First-principles data

perovskite yttrium orthochromite / r²SCAN+U with the gap of HSE06, with independent particles / film's extinction coefficient k at 193 nm 0.61 / film's refractive index n at 193 nm 2.62
Pd-Ag-Au compound Pd2Ag4Au3 in C2/m / r²SCAN / states at Fermi level with spin-orbit coupling 0.28 per eV per atom
AgMnCrS4 (silver manganese chromium sulfide) in Imma / r²SCAN / rms displacement at 298 K (Cr, a) 0.086 Å / rms displacement at 298 K (Cr, b) 0.081 Å / rms displacement at 298 K (Cr, c) 0.085 Å / rms displacement at 298 K (S, a) 0.090 Å / rms displacement at 298 K (S, b) 0.088 Å / rms displacement at 298 K (S, c) 0.090 Å
Ba-Pd-In-Sn compound BaPdInSn2 in I4mm / r²SCAN (remark: metallic, and in good metals electrons carry most of the heat) / electronic thermal conductivity by Wiedemann Franz at 300 K 31 W/(m K) / bulk over shear modulus 2.20 / longitudinal sound speed 3.60 km/s / transverse sound speed 1.92 km/s / mean sound speed 2.14 km/s / Debye temperature 212 K / minimum lattice thermal conductivity 0.46 W/(m K)
Ra4Ni3CoS8 (radium nickel cobalt sulfide) in Amm2 / r²SCAN / states at Fermi level with spin-orbit coupling 0.26 per eV per atom
UFeAl2 in Cmcm / r²SCAN, at 300 K with vibrations / volume at 300 K with vibrations by r2SCAN 17.20 Å³ per atom
Ta-Ni-Ir compound Ta4NiIr7 in C2/m / GGA-PBEsol / lowest optical phonon at the zone centre (negative if imaginary) 64.75 cm⁻¹
beta-triboron silicide / r²SCAN + spin-orbit coupling / undoped conductivity over relaxation time (a, 900 K) 0.00078 ×10¹⁸ per Ω m s / undoped conductivity over relaxation time (b, 900 K) 0.00063 ×10¹⁸ per Ω m s / undoped conductivity over relaxation time (c, 900 K) 0.00065 ×10¹⁸ per Ω m s
Nb-Ag compound Nb2Ag in C2/m / GGA-PBEsol / density of states within about 0.4 eV of the Fermi level 0.665 states/eV per atom / highest zone-centre vibration of the computed cell 241.6 cm⁻¹
RuTe2 (ruthenium ditelluride) in Pa-3, F-on-Te substitution, at the allowed chemical potentials that minimize its formation energy / r²SCAN with HSE06 band edges / formation energy with Fermi level at valence band top (charge +1) 1.30 eV / formation energy with Fermi level at valence band top (charge 0) 2.04 eV / formation energy with Fermi level at valence band top (charge -1) 3.44 eV
Pd-Cu-Bi compound Pd4CuBi in C2/m / r²SCAN / states at the Fermi level 0.39 per eV per atom
CuSnSbSe3 in P2_1/m, holes / r²SCAN + spin-orbit coupling (remark: The undoped crystal's own electrons and holes change the coefficient by 10 μV/K or more up to 10¹⁹ per cm³ at 600 K and up to 10²⁰ at 900 K, and the second set's often at heavier doping and lower temperature too. Those values, of which some even have their sign reversed, hang on the gap, and on giving electrons and holes the same relaxation time. r2SCAN usually makes a gap too narrow. HSE06 gives these bands a gap of 0.66 eV) / highest power factor over relaxation time (300 K) 15 ×10¹⁰ W/(m K² s) / highest power factor over relaxation time (600 K) 30 ×10¹⁰ W/(m K² s) / highest power factor over relaxation time (900 K) 44 ×10¹⁰ W/(m K² s)
BaCa2P2 (barium calcium phosphide) in P-3m1 / AFQMC / cohesive energy 3.784 eV/atom
RbPtNpS3 (rubidium platinum neptunium sulfide) in Cmcm / r²SCAN+rVV10 / mean Bader basin volume (Rb) 26.1 Å³ / mean Bader basin volume (Pt) 20.9 Å³ / mean Bader basin volume (Np) 18.2 Å³ / mean Bader basin volume (S) 26.6 Å³
Ti-Zn-Bi compound Ti9ZnBi2 in P4/mmm / r²SCAN / quadrupole coupling size (Bi) 112 MHz / highest NQR line (Bi) 18.6 MHz
Ba-Ag-In compound BaAg3In2 in Cmcm / r²SCAN / electrons per atom (filled shells, Ba 5p) 6.0 / band centre from the Fermi level (filled shells, Ba 5p) -14.26 eV / electrons per atom (filled shells, Ag 4d) 9.8 / band centre from the Fermi level (filled shells, Ag 4d) -5.07 eV / electrons per atom (filled shells, In 5s) 1.3 / band centre from the Fermi level (filled shells, In 5s) -5.90 eV
SmCuOTe in P4/nmm / r²SCAN (remark: 4f levels left out) / calculated band gap 1.66 eV
PaTiI6 (protactinium titanium iodide) in P-31m / r²SCAN+U+rVV10 / electrons per atom (filled shells, Pa 6d) 2.5 / electrons per atom (filled shells, Pa 5f) 1.9 / band centre from the valence band top (filled shells, Pa 5f) -1.02 eV / electrons per atom (filled shells, Ti 3d) 2.7 / band centre from the valence band top (filled shells, Ti 3d) -1.75 eV / electrons per atom (filled shells, I 5p) 5.2
BaAu2SiTe3Se in P1, under uniaxial strain of +1.6% in the [100] direction, other dimensions fixed / GGA-PBEsol / calculated smallest direct gap 0.261 eV
NaInF4 (sodium indium fluoride) in P3_1 / r²SCAN / formation energy -2.90 eV per atom
MgCd7S4Se4 in P3m1 / GGA-PBEsol / formation energy -0.68 eV per atom
HfZrO4 (hafnium zirconate) in I4_1/a, holes / HSE06 + spin-orbit coupling / Seebeck coefficient at 600 K (doping 1e+18 per cm³) 858 μV/K / Seebeck coefficient at 600 K (doping 1e+19 per cm³) 660 μV/K / Seebeck coefficient at 600 K (doping 1e+20 per cm³) 462 μV/K / Seebeck coefficient at 600 K (doping 1e+21 per cm³) 267 μV/K
SrSb2O6 (strontium metaantimonate) in P6_3/mcm / r²SCAN / energy above hull 0.0 meV/atom / cohesive energy 4.74 eV/atom / density 5.40 g/cm³ / formation energy with spin-orbit coupling -2.068 eV/atom
WNi3 in P63/mmc / WC+SOC / density of states within about 0.2 eV of the Fermi level 0.900 states/eV per atom
Au2ZnGeS4 in I-4 / GGA-PBEsol / formation energy -0.26 eV per atom
Pb2Sn2S3Te in Pmm2, [100] axis strained uniaxially by -2.4% / GGA-PBEsol / energy relative to the unstrained cell 2.868 meV/atom / uniaxial stress, positive in tension -1.396 GPa
Y-Cu-Ga compound Y4CuGa12 in Im-3m / r²SCAN / colour CIELAB (L*) 87 / colour CIELAB (a*) 0.00 / colour CIELAB (b*) 1 / colour CIELAB (C*) 1
ScSnS3 (scandium tin sulfide) in R-3, temperature: 300, carriers: holes, doping: 19 / AMSET in r²SCAN / mobility of holes at 300 K by AMSET 10 cm²/(V s) / Seebeck coefficient with 10¹⁹ holes per cm³ at 300 K by AMSET 419 μV/K / peak power factor with holes at 300 K by AMSET 29.3 μW/(cm K²)
Hf-Zr-Mo compound HfZrMo4 in F-43m / isotropic Eliashberg theory in r²SCAN / superconducting temperature by isotropic Eliashberg theory 0.0 K
Cr-Co-Ni compound Cr2CoNi6 in Fmmm / r²SCAN / magnetic moment 0.48 μB per atom
Cu2InBSe4 in I-4 / GGA-PBEsol / hole mass (harmonic mean over directions) 0.187 m_e / shear modulus (Hill average) 31.50 GPa / Young's modulus (Hill average) 83.28 GPa / elastic constant C11 105.1 GPa / elastic constant C12 61.23 GPa
Ta3GeC in Cmcm / r²SCAN / lowest optical phonon at the zone centre (negative if imaginary) 86.03 cm⁻¹